Computed values

Cu<sub>2</sub>MgGeTe<sub>4</sub> in I-42m, Zn at the Cu position (Zn<sub>Cu</sub>), in the growth environment that most promotes this defect; r2SCAN+rVV10 with HSE06 band edges; formation energy (E<sub>F</sub> = E<sub>g</sub>/2): 0.39 eV
delafossite AgScO2 in R-3m, N on O's site, in equilibrium with the phases into which the crystal would decompose; r2SCAN with HSE06 band edges; formation energy (E<sub>F</sub> = E<sub>g</sub>/2): 4.78 eV
LaRhO3 in Pnma, interstitial H, in the growth that favours it most; r2SCAN with HSE06 band edges; formation energy (E<sub>F</sub> = E<sub>g</sub>/2): 1.27 eV
6H-ZnS, Cl at the S position (Cl<sub>S</sub>), at (0, 0, 0.13) on Wyckoff site 2a, growth optimized to form this defect; r2SCAN with HSE06 band edges (remark: further charges may be stable); formation energy (E<sub>F</sub> = E<sub>g</sub>/2): 0.26 eV
barium lanthanum oxide BaLa<sub>2</sub>O<sub>4</sub> in Pnma, vacant Ba site (Vac<sub>Ba</sub>), in the growth environment that most promotes this defect; r2SCAN with HSE06 band edges; formation energy (E<sub>F</sub> = E<sub>g</sub>/2): 0.08 eV
Cs<sub>5</sub>Nb<sub>2</sub>S<sub>4</sub>Cl<sub>9</sub> in Immm, vacant Nb site (Vac<sub>Nb</sub>), in the growth environment that most promotes this defect; r2SCAN+rVV10 with HSE06 band edges (remark: further charges may be stable); formation energy (E<sub>F</sub> = E<sub>g</sub>/2): 1.75 eV
Ba3As14 in P21/c, Ba vacancy, site 4e at 0.18 0.16 0.37, in the growth that favours it most; r2SCAN+rVV10 with HSE06 band edges (remark: further charges may be stable); formation energy (E<sub>F</sub> = E<sub>g</sub>/2): 1.48 eV
Mg3ZnO4 in Cm, interstitial O, in the growth that favours it most; r2SCAN with HSE06 band edges; formation energy (E<sub>F</sub> = E<sub>g</sub>/2): 2.60 eV
ordered Ba<sub>0.75</sub>Sr<sub>0.25</sub>O in Cmmm, vacant Sr site (Vac<sub>Sr</sub>), in the growth environment that most promotes this defect; r2SCAN with HSE06 band edges (remark: further charges may be stable); formation energy (E<sub>F</sub> = E<sub>g</sub>/2): 0.39 eV
Ag<sub>3</sub>PSe<sub>4</sub> in Pmn2<sub>1</sub>, N at the Se position (N<sub>Se</sub>), at (0, 0.81, 0.07) on Wyckoff site 2a, growth optimized to form this defect; r2SCAN with HSE06 band edges (remark: further charges may be stable); formation energy (E<sub>F</sub> = E<sub>g</sub>/2): 2.36 eV
KIO<sub>4</sub> in I4<sub>1</sub>/a, vacant K site (Vac<sub>K</sub>), chemical potentials set by the host's decomposition products; r2SCAN with HSE06 band edges (remark: further charges may be stable); formation energy (E<sub>F</sub> = E<sub>g</sub>/2): 2.05 eV
strontium magnesium antimonide Sr<sub>2</sub>MgSb<sub>2</sub> in Cmc2<sub>1</sub>, La at the Sr position (La<sub>Sr</sub>), at (0, 0.03, 0) on Wyckoff site 4a, growth optimized to form this defect; r2SCAN+rVV10 with HSE06 band edges; formation energy (E<sub>F</sub> = E<sub>g</sub>/2): 0.09 eV
Bi<sub>6</sub>ZnO<sub>7</sub>(PO<sub>4</sub>)<sub>2</sub> in C2, N at the O position (N<sub>O</sub>), 4c site (0.18, 0.69, 0.85), most favorable growth conditions for this defect; r2SCAN with HSE06 band edges; formation energy (E<sub>F</sub> = E<sub>g</sub>/2): 2.82 eV
Zn2MoO4(TeO3) in P21, Tm on Te's site, in the growth that favours it most; r2SCAN with HSE06 band edges; formation energy (E<sub>F</sub> = E<sub>g</sub>/2): 2.97 eV
layered hexagonal MgMoN<sub>2</sub>, Tb at the Mg position (Tb<sub>Mg</sub>), in the growth environment that most promotes this defect; r2SCAN with HSE06 band edges (remark: further charges may be stable); formation energy (E<sub>F</sub> = E<sub>g</sub>/2): 1.70 eV
smirnite (Bi<sub>2</sub>O<sub>2</sub>(TeO<sub>3</sub>)), N at the O position (N<sub>O</sub>), 8d site (0.43, 0.14, 0.21), growth conditions most favorable to the defect; r2SCAN+rVV10 with HSE06 band edges; formation energy (E<sub>F</sub> = E<sub>g</sub>/2): 3.08 eV